Computed values

Calculations on cubic CsPaO$_3$ (space group Pm$\bar{3}$m) with PBEsol, harmonic yield an edge ratio ν$_{high}$/ν$_{low}$ of the lowest-frequency vibrational band gap calculated with PBEsol (1 if no gap opens) of 1.81, a PBEsol zero-point energy of 43.0 meV/atom, a vibrational entropy at 298 K (PBEsol) of 142.0 J/(mol K) and a PBEsol phonon frequency of the octahedral tilting mode (imaginary shown as negative) of 168 cm-1.
With PBEsol, harmonic, we obtain for tetragonal Ni$_5$Pt$_7$ (space group P4/mmm) an edge ratio ν$_{high}$/ν$_{low}$ of the lowest-frequency vibrational band gap calculated with PBEsol (1 if no gap opens) of 1, a PBEsol zero-point energy of 28.8 meV/atom and a vibrational entropy at 298 K (PBEsol) of 418 J/(mol K).
Calculations on orthorhombic PbNb$_2$O$_6$ (space group Pbcn) with PBEsol, harmonic yield an edge ratio ν$_{high}$/ν$_{low}$ of the lowest-frequency vibrational band gap calculated with PBEsol (1 if no gap opens) of 1.02, a PBEsol zero-point energy of 61.9 meV/atom and a vibrational entropy at 298 K (PBEsol) of 207.9 J/(mol K).
Calculations on Mg6ZrS8 (space group Fm-3m) with PBEsol, harmonic yield an edge ratio ν$_{high}$/ν$_{low}$ of the lowest-frequency vibrational band gap calculated with PBEsol (1 if no gap opens) of 1, a PBEsol zero-point energy of 40.5 meV/atom and a vibrational entropy at 298 K (PBEsol) of 402 J/(mol K).